Computed values

## CsCl-type CsBr
r²SCAN results
conventional cell volume: 80.91 Å³
number of formula units Z: 1

## alpha-NiS in P63/mmc
PBE results
cell volume V (Z = 2): 53.50 Å³
volume per atom: 13.37 Å³

## AlB7P8 in Pmm2
PBE+D3(BJ) results
volume of the unit cell (Z = 1): 256.1 Å³

## BaCaGeS4 in P21/m
r²SCAN results
unit cell volume: 359.5 Å³
number of formula units Z: 2

## zeta-Mn2N
r²SCAN results
cell volume V (12 atoms): 133.1 Å³

## SrHfSe3 (strontium hafnium selenide) in Cmcm
MACE-MPA-0 (machine-learned potential) results
unit cell volume: 1087 Å³
number of formula units Z: 8

## Mg21Ta10N30 (magnesium tantalum nitride) in P1
r²SCAN results
cell volume (Z = 1): 644.8 Å³
volume per atom: 10.57 Å³

## Ba-Rh-Au compound Ba5Rh2Au in I4/mcm
r²SCAN results
volume of the unit cell: 1096 Å³
number of atoms in the cell: 32

## Nb-Co-Ga compound NbCo6Ga5 in Cmmm
r²SCAN results
volume of the conventional unit cell (24 atoms): 292.8 Å³

## C15 CaAl2
r2SCAN0 results
volume of the conventional unit cell: 511.4 Å³
number of formula units Z: 8

## orthorhombic Mn2B
r²SCAN results
unit cell volume: 439.7 Å³
number of atoms in the cell: 48

## Au-Cu compound AuCu5 in Pmmn
r²SCAN results
cell volume V: 150.9 Å³
number of atoms in the cell: 12

## Fe-Ni-Pt compound Fe2Ni3Pt in P4/mmm
r²SCAN results
unit cell volume (6 atoms): 71.67 Å³
volume per atom: 11.95 Å³

## rhombohedral double perovskite Ba2BiSbO6
AM05 results
cell volume V (hexagonal axes, Z = 3): 481.4 Å³

## Ta-W-In compound Ta3W2In in P4/nmm
r²SCAN results
unit cell volume: 218.5 Å³
number of atoms in the cell: 12

## diamond-cubic Ge in Fd-3m
LDA results
volume of the conventional unit cell: 182.2 Å³
number of atoms in the cell: 8

## ScBi2Se4 (scandium bismuth selenide) in R-3m
LDA results
cell volume V (hexagonal axes, Z = 3): 522.7 Å³

## ordered TaAs0.25P1.75 in P1
r²SCAN results
volume of the conventional unit cell (12 atoms): 194.5 Å³
volume per atom: 16.21 Å³

## PrSeF in P4/nmm
r²SCAN results
unit cell volume (6 atoms): 117.9 Å³

## La-Al-Cd compound La2AlCd in Cmmm
r²SCAN results
cell volume (8 atoms): 232.0 Å³

## Pd-Al compound Pd8Al in I4/mmm
MACE-MPA-0 (machine-learned potential) results
unit-cell volume: 273.6 Å³
number of formula units Z: 2

## Na4AgI5 (sodium silver iodide) in R-3m
r2SCAN+rVV10 results
cell volume V (hexagonal axes, 30 atoms): 949.1 Å³
volume per atom: 31.64 Å³

## CuSnO2 (copper tin oxide) in P4/nmm
PBEsol results
cell volume V (8 atoms): 126.3 Å³

## Zr-Nb-Al-Ga compound Zr2Nb2AlGa in Cmcm
mBEEF results
cell volume V: 453.2 Å³
number of atoms in the cell: 24
volume per atom: 18.89 Å³